crystal  space group  system  functional  volume per atom [A^3/atom]
V₃Cu₂  #139  -  DFT-r2SCAN  12.5
Sr₂Sc₃InO₈  #8  (100) biaxial strain, ε = +1.5%  SevenNet-0 (machine-learned potential)  13.4
La₂ScSb₃  #12  -  r2SCAN+rVV10  31.5
Ta₄W₅  #164  -  DFT-r2SCAN  16.7
Cs4Sc6CCl13  I41/amd  -  r2SCAN+rVV10  24.7
Ag₂BiAsSe₄  #74  -  DFT-r2SCAN  23.2
Mg₆SiO₈  #225  -  DFT-r2SCAN  9.6
MgIr₂B₂  #70  -  DFT-r2SCAN  13.7